compound, symmetry, system, method, remark, result
CdIn4As4Se, R3m, "V_In defect, Wyckoff site 3a, (x, y, z) = (0, 0, 0.6), atomic chemical potentials minimizing the defect formation energy", r²SCAN+rVV10 with HSE06 band edges, further charges may be stable, E_form at the VBM (q = -2) 2.95 eV; E_form at the VBM (q = -3) 3.62 eV
Sr2YTaO6, P21/c, "Y vacancy, in the growth that favours it most", r²SCAN with HSE06 band edges, -, E_form at the VBM (q = +1) 3.32 eV; E_form at the VBM (q = 0) 4.86 eV; E_form at the VBM (q = -2) 7.66 eV; E_form at the VBM (q = -3) 9.16 eV
calcium zinc oxysulfide, P6_3mc, "vanadium substitutional on Zn, in the growth environment that most promotes this defect", r²SCAN with HSE06 band edges, further charges may be stable, E_form at the VBM (q = +1) -0.53 eV; E_form at the VBM (q = 0) 2.11 eV; E_form at the VBM (q = -1) 6.10 eV; E_form at the VBM (q = -2) 9.99 eV
strontium zinc arsenide (Sr2Zn2As3), C2/m, "C_As defect, Wyckoff 4i, x = 0.11, y = 0, z = 0.96, growth conditions giving the defect its lowest formation energy", r²SCAN with HSE06 band edges, -, E_form at the VBM (q = 0) 3.44 eV; E_form at the VBM (q = -1) 3.46 eV